| Crystal | Symmetry | Functional | Remark | Formation energy from the elements [eV/atom] |
|---|---|---|---|---|
| cubic vanadium iron nitride (V3Fe2N) | P4132 | r2SCAN meta-GGA | - | -0.47 |
| Ca5Sn3Br16 | Cm | r2SCAN+rVV10 | - | -1.72 |
| rhombohedral europium lead phosphide (EuPb2P2) | R-3m | r2SCAN+rVV10 | - | -0.67 |
| monoclinic K2PbSeTe | P21/m | rev-vdW-DF2 | doubtful: it includes the strain energy of another functional's geometry | -0.82 |
| Y2PtGe6 | Cmce | r2SCAN meta-GGA | - | -0.66 |
| orthorhombic Zr3Mn3Co3Si2Ge | Imm2 | optB88-vdW | doubtful: it includes the strain energy of another functional's geometry | -0.38 |
| cubic intermetallic Ta3Mo5 | Im-3m | r2SCAN meta-GGA | - | -0.17 |
| triclinic strontium cerium silver bromide (SrCeAg2Br8) | P-1 | r2SCAN+rVV10 | - | -1.44 |
| WTe3O12 | P-1 | r2SCAN meta-GGA | - | -1.29 |
| rhombohedral As8Te9 | R-3m | r2SCAN+rVV10 | - | 0.03 |
| monoclinic La2(Te2O4)(SO4)2 | P21/c | r2SCAN+rVV10 | - | -2.12 |
| trigonal intermetallic WCuAl | P3112 | PET-MAD-S 1.6 (machine-learned potential) | - | 0.20 |
| tetragonal lithium copper hydride (LiCuH) | P4/mmm | DFT-LDA | - | -0.06 |
| orthorhombic intermetallic Zr2Cu5Al | Pbam | r2SCAN meta-GGA | - | -0.23 |
| stannite Cu2HgSiTe4 | I-42m | OFR2 | doubtful: it includes the strain energy of another functional's geometry | -0.12 |
| tetragonal Gd3Cu2CmO8 | P4mm | r2SCAN+U | - | -2.91 |
| tetragonal strontium ruthenium gold nitride (Sr2RuAuN) | P4/mmm | r2SCAN meta-GGA | - | -0.62 |
| monoclinic lanthanum silver nitride (La6AgN3) | P21/m | r2SCAN+rVV10 | - | -0.93 |
| orthorhombic potassium niobium oxide (KNb3O8) | Cmcm | rev-vdW-DF2 | - | -2.77 |
| NaAg7Ga8Se8S8 | P1 | r2SCANh | - | -0.68 |
| CdZn2S2Se | R3m | BEEF-vdW | - | -0.72 |
| tetragonal intermetallic MgZr3Cu4 | I4/mmm | r2SCAN meta-GGA | - | -0.13 |
| trigonal barium nickel zinc bromide (BaNiZnBr6) | P312 | WC | - | -1.26 |
| monoclinic potassium lithium zinc oxide (KLiZn3O4) | Cm | r2SCAN meta-GGA | - | -1.69 |
| Ir2AuZn3 | P4/mmm | DFT-LDA | - | -0.19 |
| orthorhombic barium lanthanum indium sulfide (BaLa2In2S7) | Pbam | vdW-DF-cx | - | -1.65 |
| Rb4BiPa3O12 | Im-3m | r2SCAN meta-GGA | - | -2.84 |
| tetragonal intermetallic LaHf2Ir2 | I4/mmm | r2SCAN meta-GGA | - | -0.90 |
| Ir5Si | Cmmm | DFT (PBEsol) | - | -0.09 |
| trigonal intermetallic CoRhIr | P3m1 | r2SCAN meta-GGA | - | 0.03 |
| hexagonal titanium selenide (Ti3Se4) | P63/m | PET-OMat-S (machine-learned potential) | - | -1.21 |
| monoclinic rubidium copper hafnium selenide (RbCuHfSe3) | P21/m | r2SCAN+rVV10 | - | -1.29 |